Crystal & Method & W_sep [J/m2] & Shortest film–substrate distance [Å] & Work function of TbMg minus that of TiSi [eV] \\
\hline
Pm-3m TbMg(100) on Pnma TiSi(110) & r2SCAN+rVV10 & 2.72 & 2.73 & -1.20 \\